Q: What does r2SCAN+rVV10 give for an orthorhombic Pd₃B (001)/cubic TaN (100) stack?
A: The ideal work of separation is 2.55 J/m², the smallest cross-interface atomic separation is 2.28 Å and the CPD is 1.87 eV.

Task: estimate the dielectric-dependent PBE0 result for Ti₀.₈Al₀.₂O₁.₉/3C-SiC (remark: a learned potential made the glass; this method failed its lab check).
Answer: calculated band-gap energy of the gate insulator 4.719 eV

Q: What does r2SCAN+D3(BJ) give for a freestanding sheet of Hf₄Se₈Te₂Zr (Cm) (1 monolayer)?
A: The cleavage energy Ecl is 0.33 J/m².

Task: estimate the DFT-PBEsol result for CdHgMgSe₃ (Imm2).
Answer: harmonic mean of the directional hole effective masses 0.165 mₑ, shear modulus (VRH average) 14.76 GPa, polycrystalline Young's modulus (Hill) 40.31 GPa, isotropic Poisson ratio (VRH) 0.365 and polycrystalline longitudinal sound velocity 3.481 km/s